DFT results

ScHf5C6 (No. 12)
functional: DFT (r2SCAN)
distance to the convex hull: 21 meV per atom
atomisation energy per atom: 7.78 eV/atom
electronic density of states at the Fermi level N(EF): 0.23 per eV per atom
bare Sommerfeld coefficient: 6.5 mJ/(mol K²)
density ρ: 11.17 g/cc
ΔHf (incl. SOC): -0.984 eV/atom

Ta3Nb2W (No. 74)
functional: DFT (r2SCAN)
distance to the convex hull: 18 meV per atom
atomisation energy per atom: 7.48 eV/atom
electronic density of states at the Fermi level N(EF): 1.10 per eV per atom
bare Sommerfeld coefficient: 15.60 mJ/(mol K²)
density ρ: 14.35 g/cc
ΔHf (incl. SOC): -0.025 eV/atom

Li2YSbO (No. 123)
functional: DFT (r2SCAN)
distance to the convex hull: 75 meV per atom
atomisation energy per atom: 4.34 eV/atom
electronic density of states at the Fermi level N(EF): 0.011 per eV per atom
bare Sommerfeld coefficient: 0.10 mJ/(mol K²)
density ρ: 4.66 g/cc
ΔHf (incl. SOC): -1.805 eV/atom

BaMgRuIn2 (No. 123)
functional: DFT (r2SCAN)
distance to the convex hull: 103 meV per atom
atomisation energy per atom: 3.30 eV/atom
electronic density of states at the Fermi level N(EF): 0.41 per eV per atom
bare Sommerfeld coefficient: 4.90 mJ/(mol K²)
density ρ: 5.94 g/cc

AgSn2TeSe2 (No. 36)
functional: r2SCAN+rVV10
distance to the convex hull: 116 meV per atom
atomisation energy per atom: 3.23 eV/atom
electronic density of states at the Fermi level N(EF): 0.41 per eV per atom
bare Sommerfeld coefficient: 5.76 mJ/(mol K²)
density ρ: 6.18 g/cc
ΔHf (incl. SOC): -0.227 eV/atom

CaPd2As (No. 62)
functional: DFT (r2SCAN)
distance to the convex hull: 0.0 meV per atom
atomisation energy per atom: 4.15 eV/atom
electronic density of states at the Fermi level N(EF): 0.40 per eV per atom
bare Sommerfeld coefficient: 3.80 mJ/(mol K²)
density ρ: 7.35 g/cc

YScAs (No. 139)
functional: DFT (r2SCAN)
distance to the convex hull: 47 meV per atom
atomisation energy per atom: 4.84 eV/atom
electronic density of states at the Fermi level N(EF): 0.87 per eV per atom
bare Sommerfeld coefficient: 6.18 mJ/(mol K²)
density ρ: 5.16 g/cc

Pd4Cu2Au5 (C2/m)
functional: DFT (r2SCAN)
distance to the convex hull: 98 meV per atom
atomisation energy per atom: 3.79 eV/atom
electronic density of states at the Fermi level N(EF): 0.41 per eV per atom
bare Sommerfeld coefficient: 10.6 mJ/(mol K²)
density ρ: 14.59 g/cc
ΔHf (incl. SOC): -0.037 eV/atom